Computed values

| Compound | Symmetry | System | Method | Result |
|---|---|---|---|---|
| zinc-blende ZnO | - | biaxial ε∥ = +1.5%, (111) plane | PBE+D3 | strain energy per atom 3.870 meV atom⁻¹; avg. in-plane stress (+ = tension) 3.345 GPa |
| InCu2Sb | P-6m2 | - | vdW-DF-cx | calculated bandgap energy 0.00 eV |
| GaB2P3 | #156 | - | DFT-LDA | incompressibility 129 GPa |
| NiFeO(PO4) | #15 | - | a study of an altermagnet's splitting in HSE06 (with r2SCAN's k-mesh correction) | HSE06-calculated average altermagnetic (AM) splitting of opposite-spin bands 0.104 eV |